Simulation summary

Bi2GeO5 (Cmc2_1); DFT (r2SCAN); hull distance: 9 meV atom⁻¹; E_coh: 4.36 eV/atom; D_calc: 8.09 g/cm^3; heat of formation with spin-orbit effects included: -1.412 eV/atom
Sr5O(PO4)3 (P6_3/m); DFT (r2SCAN); hull distance: 23 meV atom⁻¹; E_coh: 5.73 eV/atom; D_calc: 4.06 g/cm^3
SrCu(SeO4)2 (P-1); DFT (r2SCAN); hull distance: 65 meV atom⁻¹; E_coh: 4.00 eV/atom; D_calc: 4.69 g/cm^3
C21H15BrOS (P-1); r²SCAN+rVV10; hull distance: 189 meV atom⁻¹; E_coh: 5.26 eV/atom; D_calc: 1.63 g/cm^3
Cs2CePm2Se6 (C2/m); r²SCAN+rVV10 (remark: 4f levels left out); hull distance: 29 meV atom⁻¹; D_calc: 4.90 g/cm^3
C15H13ClN4O (P-1); r²SCAN+rVV10; hull distance: 275 meV atom⁻¹; E_coh: 5.03 eV/atom; D_calc: 1.48 g/cm^3
Pr4V5Si4O22 (P-1); r²SCAN+U (remark: 4f levels left out); hull distance: 0.0 meV atom⁻¹; D_calc: 5.17 g/cm^3; total magnetization excluding 4f moments: 9 μB per formula unit
Rb3Tl4Cl8 (C2/m); r²SCAN+rVV10; hull distance: 79 meV atom⁻¹; E_coh: 3.05 eV/atom; D_calc: 4.27 g/cm^3; heat of formation with spin-orbit effects included: -1.507 eV/atom